Computed values

Formula  Symmetry  Functional  Result
ZrPd₆Pt  P4/mmm  DFT (r2SCAN)  DOS at E_F with SOC 0.85 per eV per atom
UNp2HfN4  P2/m  DFT (r2SCAN)  DOS at E_F with SOC 0.54 per eV per atom
BaTaTeO₆  P3̄1c  DFT (r2SCAN)  DOS at E_F with SOC 0.26 per eV per atom
KUAu2Sb2  P-3m1  r²SCAN+rVV10  DOS at E_F with SOC 0.25 per eV per atom
Ca₂Pd₂Bi  Immm  DFT (r2SCAN)  DOS at E_F with SOC 0.38 per eV per atom
Mg₂IrAg  Fm3̄m  DFT (r2SCAN)  DOS at E_F with SOC 0.34 per eV per atom
La₂Pt₄CuZn₃  P4̄m2  DFT (r2SCAN)  DOS at E_F with SOC 0.40 per eV per atom; cohesive energy per atom with spin-orbit coupling (SOC) 4.46 eV atom⁻¹
Mg2AuZn  Fm-3m  DFT (r2SCAN)  DOS at E_F with SOC 0.27 per eV per atom
PtIn₂  C2/m  DFT (r2SCAN)  DOS at E_F with SOC 0.33 per eV per atom
Co₂Pt₃  I4/mmm  DFT (r2SCAN)  DOS at E_F with SOC 0.74 per eV per atom; cohesive energy per atom with spin-orbit coupling (SOC) 5.07 eV atom⁻¹
Ta2Nb5Pd2  P-1  DFT (r2SCAN)  DOS at E_F with SOC 0.91 per eV per atom
PbPa₂F₁₁  Ibam  DFT (r2SCAN)  DOS at E_F with SOC 0.58 per eV per atom
La₈Ga₂Sn  C2/m  DFT (r2SCAN)  DOS at E_F with SOC 0.84 per eV per atom
HfTa₃Mn₄  P4/mmm  DFT (r2SCAN)  DOS at E_F with SOC 0.59 per eV per atom; cohesive energy per atom with spin-orbit coupling (SOC) 5.29 eV atom⁻¹
NbV₄W₅  P4/mmm  DFT (r2SCAN)  DOS at E_F with SOC 0.79 per eV per atom; cohesive energy per atom with spin-orbit coupling (SOC) 6.33 eV atom⁻¹
Co₈Ir  I4/mmm  DFT (r2SCAN)  DOS at E_F with SOC 0.72 per eV per atom; cohesive energy per atom with spin-orbit coupling (SOC) 4.81 eV atom⁻¹
Mg6Pt5Zn  P2/m  DFT (r2SCAN)  DOS at E_F with SOC 0.27 per eV per atom; cohesive energy per atom with spin-orbit coupling (SOC) 3.88 eV atom⁻¹
ordered AuIn₀.₅Ga₀.₅  P2₁/m  DFT (r2SCAN)  DOS at E_F with SOC 0.28 per eV per atom
ScMgZnSn  Pmmm  DFT (r2SCAN)  DOS at E_F with SOC 0.31 per eV per atom
Fe₃PtP₄  Pm  DFT (r2SCAN)  DOS at E_F with SOC 0.16 per eV per atom; cohesive energy per atom with spin-orbit coupling (SOC) 4.43 eV atom⁻¹
PdAg₂Au₃  Fddd  DFT (r2SCAN)  DOS at E_F with SOC 0.27 per eV per atom
Hf₆FeSe₂  P6̄2m  DFT (r2SCAN)  DOS at E_F with SOC 0.47 per eV per atom
LaPt2B  P6222  DFT (r2SCAN)  DOS at E_F with SOC 0.26 per eV per atom; cohesive energy per atom with spin-orbit coupling (SOC) 6.06 eV atom⁻¹
BaAu₃Si  P4/nmm  DFT (r2SCAN)  DOS at E_F with SOC 0.48 per eV per atom
Gd₂RhAu  Amm2  DFT (r2SCAN)  DOS at E_F with SOC 0.63 per eV per atom
Ca₂MgSbO₆  P2₁/c  DFT (r2SCAN)  DOS at E_F with SOC 0.45 per eV per atom
Ni₂Zn₃Sn₂  P6₃/mmc  DFT (r2SCAN)  DOS at E_F with SOC 0.28 per eV per atom
PbNb3S6  P63/mcm  DFT (r2SCAN)  DOS at E_F with SOC 0.30 per eV per atom
NaAm5Se8  I-4  r²SCAN+rVV10  DOS at E_F with SOC 1.00 per eV per atom
Y2Rh2Sn  Immm  DFT (r2SCAN)  DOS at E_F with SOC 0.69 per eV per atom
Th3P4-type La₃Te₄  -  r²SCAN+rVV10  DOS at E_F with SOC 0.88 per eV per atom
ordered SnTe₀.₅Se₁.₅  Pmn2₁  r²SCAN+rVV10  DOS at E_F with SOC 0.03 per eV per atom